DFT results

Q: What does r²SCAN give for tetragonal LaInSc₂Te₂ [P4mm, #99]?
A: The volume of the conventional unit cell is 167.5 Å³ and the number of atoms in the cell is 6.

Q: What does r²SCAN give for LiRhGa2 [Fm-3m]?
A: The volume of the conventional unit cell is 216.7 Å³, the number of formula units Z is 4 and the volume per atom is 13.55 Å³.

Task: estimate the r²SCAN result for tetragonal TaAu₃ [I4/mmm, #139].
Answer: volume of the conventional unit cell (Z = 2) 137.9 Å³

Q: What does GGA-PBE give for orthorhombic TiMoSi₂ [Pmn2₁, #31]?
A: The volume of the conventional unit cell (8 atoms) is 116.7 Å³.